HgZnSn2Sb4 in I-4 by GAM (remark: without LO-TO splitting) -> highest Γ-point phonon frequency 161 cm⁻¹
orthorhombic Ta2NbW5 in Pmm2, orthorhombic by PET-OMAD-S (machine-learned potential) (remark: without LO-TO splitting) -> highest Γ-point phonon frequency 286 cm⁻¹